Computed values

formula  symmetry  system  method  remark  result
Sr2MnZrS5  Cmc21  -  r2SCAN  -  formation energy relative to the convex hull 19 meV per atom; cohesive energy 4.97 eV atom⁻¹; ρ 3.81 g/cm^3
62Al2O3-31La2O3-7Sc2O3 glass (mol%)  -  -  r²SCAN with HSE06's shift  a learned potential made the glass  calculated Eg (Tauc) 5.93 eV; n at 633 nm 1.834
Sc6MgZr  P4/mmm  -  r2SCAN  -  unscreened plasma frequency 1.57 eV; root-mean-square Fermi velocity 1.27 ×10⁵ m/s; electrical resistivity times electron MFP 28.4 ×10⁻¹⁶ Ω m²; min. plasma freq. 1.06 eV; largest intraband plasma frequency 1.78 eV; best-axis ρλ 22.9 ×10⁻¹⁶ Ω m²
GdCoGa2  Cmmm  -  r2SCAN  -  Js 0.00 T; absolute value of the spin polarization at EF 0.00 %
SrMg2O3  Immm  p-type transport  r²SCAN with spin–orbit coupling  -  Seebeck coefficient at 600 K and a carrier concentration of 1e+18 cm⁻³ 638 μV/K; Seebeck coefficient at 600 K and a carrier concentration of 1e+19 cm⁻³ 441 μV/K; Seebeck coefficient at 600 K and a carrier concentration of 1e+20 cm⁻³ 254 μV/K; Seebeck coefficient at 600 K and a carrier concentration of 1e+21 cm⁻³ 136 μV/K
tetragonal CuGaSe2(101) on a tetragonal AlInAs2(100) [zincblende (110)] substrate  -  -  r²SCAN+rVV10  -  W_sep 0.883 J m⁻²; shortest nearest-neighbor distance across the interface 2.27 Å; interface dipole barrier 0.0310 eV
Rh2CoSn  I4/mmm  -  r2SCAN  -  N(EF) 0.35 per eV per atom
Mg6Cd2SeS7  P3m1  pair: Cd Mg  a learned potential  -  ML-potential energy change for the most favourable interchange of two atoms (ML-relaxed cells, not DFT-relaxed) 0.06 eV; ΔE of the lowest-energy other atomic arrangement vs. the reference crystal by machine-learning force field (minimal cells, or any cell if clearly more stable than the reference, MLFF-relaxed and not DFT-relaxed) 4 meV per atom
CuBe2GaTe4  I-42m  -  r²SCAN and r²SCAN+rVV10  -  n (E ⊥ c) 2.945; index of refraction for c-polarized light 2.940
Sr3CaHf4O12  Pm  Li on Sr's site, site 1a at 0.48 0 0.51  HSE06  -  (1+/1−) charge transition level above the VBM 0.80 eV; (1+/1−) charge transition level below the CBM 5.11 eV
GeSi3  C2/m  -  r2SCAN  -  ρ 3.14 g/cm^3; decomposition energy (negative if stable) 6 meV per atom; cohesive energy 4.47 eV atom⁻¹
Rb3Sc2PuSe6  C2/m  -  r²SCAN+rVV10  -  magnitude of the Pu spin magnetic moment with spin-orbit coupling 4.62 μ_B; total ms (with SOC) 4.86 μB per formula unit
YPd2Al  P63/mmc  -  r2SCAN  -  plasma frequency along the a axis 5.6 eV; ωp (E ∥ c) 4.3 eV
AgZn2AlO4  I-42m  -  r2SCAN  -  B/G ratio 4.22; longitudinal sound velocity 5.71 km/s; speed of sound (transverse waves) 2.43 km/s; Debye-averaged speed of sound 2.74 km/s; T_Debye 355 K; lower limit of lattice thermal conductivity 1.1 W/m-K
Nb2Ni4Al3Ge3  I4/mmm  -  r2SCAN  -  unit-cell parameter a 4.035 Å; unit-cell edge length c 19.77 Å; ρ 7.421 g/cm^3; mean nearest-neighbour distance 2.545 Å; minimum first-shell coordination distance d_min of Nb 2.842 Å; maximum first-shell Nb–neighbour separation r_max 2.885 Å
amorphous C75H25 at 2.478 g/cm³  -  -  r²SCAN+rVV10  a learned potential made the glass  harmonic cV at 100 K 0.0981 J/(g K); harmonic cV at 150 K 0.235 J/(g K); harmonic cV at 200 K 0.403 J/(g K); harmonic cV at 250 K 0.587 J/(g K); harmonic cV at 300 K 0.774 J/(g K); harmonic cV at 400 K 1.12 J/(g K)